Computed values

Calculations on a-LaHfZrOxNy (La:Hf:Zr = 51:39:10, O:N = 90:10) with r2SCAN+rVV10 (remark: a learned potential made the glass) yield a density (d) of 7.263 g/cm³, a modulus of elasticity in tension of 99.515 GPa, an average coordination number of the cations of 6.357, a mean bond length of 2.320 Å and an energy of formation of -3.516 eV per atom. Calculations on Ac2O2Se (P6_3/mmc, no. 194) with r2SCAN+rVV10 yield a heat of formation of -3.37 eV per atom. Calculations on ThOS (P4/nmm, no. 129) with r2SCAN yield an electron mass m* in the basal (ab) plane of 0.42 m_e and an electron effective mass along c of 1.0 m_e. With HSE06 with spin–orbit coupling, we obtain for SrCuAs (P6_3/mmc, no. 194) an intrinsic thermopower at 300 K with a scattering rate proportional to the density of states of 770 μV K⁻¹, an intrinsic thermopower at 600 K with a scattering rate proportional to the density of states of 384 μV K⁻¹ and an intrinsic thermopower at 900 K with a scattering rate proportional to the density of states of 267 μV K⁻¹.